First-principles data

Task: estimate the r2SCAN+rVV10 result for monoclinic Ag2CdSiTe3Se (Cm).
Answer: G-modulus 13.8 GPa, Young's modulus 37.6 GPa, lateral contraction ratio ν 0.37, calculated density 5.77 g/cm^3, bulk modulus (K) 46.4 GPa and universal elastic anisotropy (AU) 0.77

Task: estimate the r2SCAN result for LaYAu2Ga2 (P-3m1).
Answer: G-modulus 45.7 GPa, Young's modulus 117 GPa, lateral contraction ratio ν 0.28, calculated density 9.45 g/cm^3, bulk modulus (K) 86.9 GPa and universal elastic anisotropy (AU) 0.41

Task: estimate the r2SCAN result for tetragonal Cu3AsS4.
Answer: G-modulus 35.7 GPa, Young's modulus 93.6 GPa, lateral contraction ratio ν 0.31, calculated density 4.51 g/cm^3, bulk modulus (K) 82.1 GPa and universal elastic anisotropy (AU) 0.84
As measured, Cu3AsS4 (I-42m) has a density of 4.478 g/cm³ (luzonite, X-ray density). As measured, Cu3AsS4 (phase not stated) has a shear modulus of 47.5 GPa (298 K, ultrasound) and a Young's modulus of 132 GPa (298 K).

Task: estimate the r2SCAN result for Cd2V2O7 (C2/m).
Answer: G-modulus 30.0 GPa, Young's modulus 81.4 GPa, lateral contraction ratio ν 0.36, calculated density 4.71 g/cm^3, bulk modulus (K) 92.0 GPa and universal elastic anisotropy (AU) 0.81